First-principles data

- ScNiRu2C (P4/mmm, no. 123): r²SCAN field gradient Vzz (C) 0.81 ×10²¹ V/m², field gradient's asymmetry (C) 0.00
- Y3Ag (Immm, no. 71): r²SCAN field gradient Vzz (Ag) -5.74 ×10²¹ V/m², field gradient's asymmetry (Ag) 0.30
- Ba2Zn3As2O2 (I4/mmm, no. 139): r²SCAN field gradient Vzz (Ba) -1.63 ×10²¹ V/m², field gradient's asymmetry (Ba) 0.00, quadrupole coupling size (Ba) 9.28 MHz, highest NQR line (Ba) 4.64 MHz, field gradient Vzz (As) 1.80 ×10²¹ V/m², field gradient's asymmetry (As) 0.00
- ZrTi2ZnN (P4/mmm, no. 123): r²SCAN field gradient Vzz (N) 0.70 ×10²¹ V/m², field gradient's asymmetry (N) 0.00, quadrupole coupling size (N) 0.346 MHz, highest NQR line (N) 0.260 MHz
- In2Sn5 (R-3m, no. 166): r²SCAN field gradient Vzz (In) -1.80 ×10²¹ V/m², field gradient's asymmetry (In) 0.00, quadrupole coupling size (In) 33.6 MHz, highest NQR line (In) 5.61 MHz
- BaIr2Al2 (P4/nmm, no. 129): r²SCAN field gradient Vzz (Ba) -5.22 ×10²¹ V/m², field gradient's asymmetry (Ba) 0.00, quadrupole coupling size (Ba) 29.8 MHz, highest NQR line (Ba) 14.9 MHz
- CdCrPuO6 (P-31c, no. 163): r²SCAN+U field gradient Vzz (O) -5.40 ×10²¹ V/m², field gradient's asymmetry (O) 0.50, quadrupole coupling size (O) 3.34 MHz, highest NQR line (O) 0.960 MHz
- Ba2CaMg2 (P21/m): r²SCAN field gradient Vzz (Ca) 1.88 ×10²¹ V/m², field gradient's asymmetry (Ca) 0.15, quadrupole coupling size (Ca) 1.85 MHz, highest NQR line (Ca) 0.396 MHz
- K2CeUO6 (Fm-3m, no. 225): r²SCAN field gradient Vzz (K) 0.00 ×10²¹ V/m², field gradient Vzz (Ce) 0.00 ×10²¹ V/m², field gradient Vzz (U) 0.00 ×10²¹ V/m², field gradient Vzz (O) 1.59 ×10²¹ V/m², field gradient's asymmetry (O) 0.00, quadrupole coupling size (O) 0.985 MHz
- La2Au5Si3 (Ibam, no. 72): r²SCAN field gradient Vzz (La) -1.87 ×10²¹ V/m², field gradient's asymmetry (La) 0.86, quadrupole coupling size (La) 9.31 MHz, highest NQR line (La) 1.84 MHz
- Y2ZrAu6 (C2/m, no. 12): r²SCAN field gradient Vzz (Y) 2.09 ×10²¹ V/m², field gradient's asymmetry (Y) 0.60, field gradient Vzz (Zr) -1.30 ×10²¹ V/m², field gradient's asymmetry (Zr) 0.77, quadrupole coupling size (Zr) 5.54 MHz, highest NQR line (Zr) 1.52 MHz
- Sr2Pd3AgZn4 (P-4m2): r²SCAN field gradient Vzz (Sr) -0.53 ×10²¹ V/m², field gradient's asymmetry (Sr) 0.93, quadrupole coupling size (Sr) 3.94 MHz, highest NQR line (Sr) 0.608 MHz, field gradient Vzz (Ag) 9.01 ×10²¹ V/m², field gradient's asymmetry (Ag) 0.00
- PbGaBrCl2 (P21/m): r²SCAN+rVV10 field gradient Vzz (Br) -6.19 ×10²¹ V/m², field gradient's asymmetry (Br) 0.10, quadrupole coupling size (Br) 46.2 MHz, highest NQR line (Br) 23.1 MHz
- NaNiIrO4 (Imma): r²SCAN+U field gradient Vzz (Na) -0.32 ×10²¹ V/m², field gradient's asymmetry (Na) 0.74, quadrupole coupling size (Na) 0.798 MHz, highest NQR line (Na) 0.434 MHz, field gradient Vzz (Ni) 2.86 ×10²¹ V/m², field gradient's asymmetry (Ni) 0.51
- Ca4SbBr5 (C2/m, no. 12): r²SCAN+rVV10 field gradient Vzz (Sb) -2.74 ×10²¹ V/m², field gradient's asymmetry (Sb) 0.52, quadrupole coupling size (Sb) 36.0 MHz, highest NQR line (Sb) 10.3 MHz
- FePd9Ag2 (P4/mmm): r²SCAN field gradient Vzz (Fe) -1.06 ×10²¹ V/m², field gradient's asymmetry (Fe) 0.00, field gradient Vzz (Ag) 0.68 ×10²¹ V/m², field gradient's asymmetry (Ag) 0.00